First-principles data

Crystal; Space group; Case; Method; Remark; Result
Ba3SnP3; P21/c; -; r²SCAN+rVV10 and r²SCAN; -; "electron Fröhlich coupling constant 1.48; E_b (electron polaron) 35 meV; electron polaron mass 0.94 m_0; Frohlich coupling strength for holes 1.31; hole polaron binding energy 31 meV; hole effective mass including the polaron correction 0.67 m_0"
ScZrAs2; P4/mmm; -; r²SCAN; -; "bare plasma frequency ω_pl 4.89 eV; v_F,rms 7.17 ×10⁵ m/s; ρ·λ 15.1 ×10⁻¹⁶ Ω m²; lowest free-carrier plasma energy 4.76 eV; largest intraband plasma frequency 5.14 eV; ρ_0λ along the best axis 13.8 ×10⁻¹⁶ Ω m²"
rhombohedral NiCoCm2O6; R-3, No. 148; -; HSE06; -; calculated bandgap energy 1.52 eV
alpha-CdP2; -; point defect O(P), 4a position with (x, y, z) = (0.01, 0.73, 0.15); r²SCAN with HSE06 band edges; -; "(+/0) defect level above the top of the valence band 1.01 eV; (+/0) defect level below the bottom of the conduction band 1.10 eV; (0/−) defect level above the top of the valence band 1.02 eV; (0/−) defect level below the bottom of the conduction band 1.09 eV"
tetragonal Sr2CoRu3Si4; P-4m2, No. 115; -; r²SCAN; -; Fermi-level density of states 0.56 per eV per atom
CN2OSe2; P212121; -; r²SCAN+D3(BJ); -; "onset energy of strong light absorption (abs. coeff. 10/μm) 1.814 eV; reflectivity at 589 nm 33.16 %; real refractive index (589 nm) 2.875; optical constant k at λ = 589 nm 1.480; real refractive index (193 nm) 1.725; optical constant k at λ = 193 nm 0.562"
Ni (111) bonded to ε-TaN-structured TaN (10−11); -; -; r²SCAN+rVV10; -; "work of interfacial separation per unit area 3.62 J/m²; work of adhesion (capped at twice the metal surface energy) 3.62 J/m²; Young's contact angle 62.4 degrees; equilibrium interfacial distance d_0 1.49 Å"
monoclinic VNi2PdPt; P2_1/m, No. 11; -; r²SCAN; -; "unscreened Drude ħω_p 2.92 eV; minimum Drude plasma frequency over polarization directions 2.22 eV; localized surface plasmon resonance quality factor −ε_1/ε_2 at 633 nm 0.24; solar energy absorption of an opaque layer 30 %; visible light transmittance of a 10 nm film 10 %; hyperbolic bandwidth 0.00 eV"
monoclinic HfTeSe; C2/m, No. 12; calculated at 600 K; r²SCAN+rVV10; -; "phononic part of the thermal conductivity 2.7 W/mK; isotopically pure lattice thermal conductivity 2.7 W/mK; κ_lat (grain size 100 nm) 1.9 W/mK; lattice thermal diffusivity 1.8 mm²/s; volumetric heat capacity at constant volume 1.45 MJ/(m³ K); heat-capacity-weighted relative anharmonic linewidth (% of phonon frequency) 3.0"
CaLa4Pt4; I4/m; -; r²SCAN; -; "unscreened Drude ħω_p 3.42 eV; minimum Drude plasma frequency over polarization directions 2.95 eV; energy of the lowest plasmon mode 11.24 eV; localized surface plasmon resonance quality factor −ε_1/ε_2 at 633 nm 0.67; solar energy absorption of an opaque layer 45 %; visible light transmittance of a 10 nm film 49 %"
monoclinic Sc2TiC2; C2/c, No. 15; lattice fixed to that of Sc2VC2; optB86b-vdW; -; DOS near E_F (about ±0.2 eV) 0.578 states/eV per atom
monoclinic FrSi(P2O7)F; P2_1, No. 4; -; r²SCAN; -; volume per atom 14.9 Å³ per atom
rhombohedral Lu6WO12; R-3, No. 148; -; r²SCAN; -; bulk modulus K 165 GPa
tetragonal MgHg2Cd2Se5; I-4m2, No. 119; -; r²SCAN with spin–orbit coupling; The undoped crystal's own electrons and holes change the coefficient by 10 μV/K or more up to 10¹⁸ per cm³ at 600 K and up to 10¹⁹ at 900 K, and the second set's often at heavier doping and lower temperature too. Those values, of which some even have their sign reversed, hang on the gap, and on giving electrons and holes the same relaxation time. r2SCAN usually makes a gap too narrow. HSE06 gives these bands a gap of 0.87 eV; "intrinsic thermopower at 300 K -638 uV/K; intrinsic thermopower at 600 K -322 uV/K; intrinsic thermopower at 900 K -215 uV/K"
monoclinic Ag2PO3F; C2/c, No. 15; -; r²SCAN; -; bulk modulus K 56 GPa
triclinic MnPO3F·2H2O; P-1, No. 2; -; r²SCAN+U+rVV10; -; "average partial charge on manganese by Bader partitioning 1.63 e; average partial charge on hydrogen by Bader partitioning 0.63 e; average partial charge on phosphorus by Bader partitioning 3.88 e; average partial charge on oxygen by Bader partitioning -1.44 e; average partial charge on fluorine by Bader partitioning -0.85 e"
monoclinic Ga2O3; -; (Be(Ga)–In(Ga)) defect complex; HSE06; shallow levels aren't counted; "highest thermodynamically stable charge state 1 e; lowest stable charge state -1 e"
orthorhombic Pb2(VO)3(SeO3)5; Pnma, No. 62; -; r²SCAN+D4; -; E_form -1.53 eV atom⁻¹
hexagonal FeCo4Pt; P6/mmm, No. 191; -; HSE06; -; magnetization M 1.87 μ_B/atom
CsSnI2Br perovskite; P4/mmm; -; r²SCAN+rVV10; -; electron effective mass m* 0.09 m_0
Mg2SnSiP4; I-4; -; G0W0@r²SCAN (with r²SCAN's spin-orbit coupling added); -; "calculated lowest direct G₀W₀ quasiparticle gap including SOC 2.54 eV; calculated difference between the direct and fundamental band gaps (G0W0+SOC) 0.00 eV"
amorphous Hf–La–O–N (22.6 at.% Hf, 15 at.% La, 51.8 at.% O and 10.6 at.% N); -; -; r²SCAN+rVV10; a learned potential made the glass; "harmonic specific heat at 100 K 0.131 kJ/(kg K); harmonic specific heat at 150 K 0.187 kJ/(kg K); harmonic specific heat at 200 K 0.228 kJ/(kg K); harmonic specific heat at 250 K 0.258 kJ/(kg K); harmonic specific heat at 300 K 0.280 kJ/(kg K); harmonic specific heat at 400 K 0.306 kJ/(kg K)"
monoclinic CsSbO2; C2/c, No. 15; -; r²SCAN; -; volume per atom 24.1 Å³ per atom
triclinic CaV(BO3)2; P-1, No. 2; -; r²SCAN+U; -; "vibrational contribution to the free energy at 50 K 98 meV/atom; vibrational contribution to the free energy at 100 K 97 meV/atom; vibrational contribution to the free energy at 200 K 91 meV/atom; vibrational contribution to the free energy at 298 K 80 meV/atom; vibrational contribution to the free energy at 600 K 13 meV/atom; vibrational contribution to the free energy at 1000 K -125 meV/atom"
monoclinic BaNd2BeO5; P2_1/c, No. 14; -; r²SCAN; -; "principal component of the electric field gradient at the barium site 8.92 ×10²¹ V/m²; EFG asymmetry parameter η at the Ba site 0.43; magnitude of the Ba quadrupole coupling constant 50.9 MHz; max. NQR freq. (Ba) 26.2 MHz; principal component of the electric field gradient at the beryllium site 0.185 ×10²¹ V/m²; EFG asymmetry parameter η at the Be site 0.84"
rhombohedral LaAuTeS; R-3m, No. 166; p-type conduction; r²SCAN with spin–orbit coupling; The undoped crystal's own electrons and holes change the coefficient by 10 μV/K or more up to 10¹⁹ per cm³ at 300 K, up to 10²⁰ at 600 K and up to 10²⁰ at 900 K, and the second set's often at heavier doping and lower temperature too. Those values, of which some even have their sign reversed, hang on the gap, and on giving electrons and holes the same relaxation time. r2SCAN can close a real gap; "absolute Seebeck coefficient S(T = 600 K) at doping level N = 1e+18 cm⁻³ -39 uV/K; absolute Seebeck coefficient S(T = 600 K) at doping level N = 1e+19 cm⁻³ -10 uV/K; absolute Seebeck coefficient S(T = 600 K) at doping level N = 1e+20 cm⁻³ 103 uV/K; absolute Seebeck coefficient S(T = 600 K) at doping level N = 1e+21 cm⁻³ 44 uV/K"
rhombohedral Hf2BiAs; R3m, No. 160; -; r²SCAN; -; "average partial charge on hafnium by Bader partitioning 1.54 e; average partial charge on bismuth by Bader partitioning -1.21 e; average partial charge on arsenic by Bader partitioning -1.86 e"
paramontroseite VO2; Pnma, No. 62; O diffusion via vacancies, ion charge: -2, path: the easiest; HSE06 on a learned potential's paths; -; activation barrier for hopping 0.45 eV
KAsH; C2/m; -; r²SCAN; -; energy separation between the two highest valence bands 2.39 eV
NZP-type BaTi4(PO4)6; -; -; r²SCAN; -; "average vibrational frequency of the barium atoms 88 cm^-1; average vibrational frequency of the titanium atoms 327 cm^-1; average vibrational frequency of the phosphorus atoms 641 cm^-1; average vibrational frequency of the oxygen atoms 505 cm^-1"
tetragonal BaRuAsF; P4/nmm, No. 129; -; r²SCAN; -; "Ba 5d PDOS at E_F (states/eV/Ba atom) 0.073; Ru 4d PDOS at E_F (states/eV/Ru atom) 0.44; As 4s PDOS at E_F (states/eV/As atom) 0.002; As 4p PDOS at E_F (states/eV/As atom) 0.12; F 2p PDOS at E_F (states/eV/F atom) 0.003"
hexagonal ScGaO3; P6_3cm, No. 185; point defect Tc(Sc); r²SCAN, against HSE06's band edges; -; "donor depth below E_c 0.96 eV; E_A − E_V 4.85 eV; deepest defect transition level, from the nearer of the VBM and CBM 1.66 eV"